Computed values

Ga2RhAl3 (Immm, #71); optB86b-vdW; D(E) averaged from about 0.2 eV below to about 0.2 eV above EF 0.250 states/eV per atom
SbTe (P-3m1, #164), Mn replacing Sb (site 1 of 3), 1 in every 18 substituted; DFT (LDA) (remark: doubtful: it includes the strain energy of another functional's geometry); energy of substitution 0.7 eV
Ru2MgO8 (P1, #1); r2SCAN+rVV10; elastic shear modulus 6 GPa; Young's modulus E 17 GPa
Cu5Si2 (C2/m); DFT-r2SCAN; total magnetic moment per atom 0.0 μB per atom
Al2LuMg3N3O3 (C2/m, #12); DFT-r2SCAN; Debye temperature ΘD from the average sound velocity 786.0 K
RhTaGe (Pnma, #62); DFT-r2SCAN; Fermi-level DOS projected onto Ta 5d orbitals (per eV per Ta atom) 0.24; Fermi-level DOS projected onto Rh 4d orbitals (per eV per Rh atom) 0.21; Fermi-level DOS projected onto Ge 4s orbitals (per eV per Ge atom) 0.002; Fermi-level DOS projected onto Ge 4p orbitals (per eV per Ge atom) 0.039
Cu4TlS3 (P4/mmm, #123); DFT-PBEsol; lowest optical phonon frequency at Γ (imaginary shown as negative) 31.95 cm^-1
NaScO2(0001) on a BaPbO3(110) substrate; r2SCAN+rVV10 with HSE06 band edges; valence band offset Ev(film) − Ev(substrate) 0.45 eV; conduction band offset Ec(film) − Ec(substrate) 5.72 eV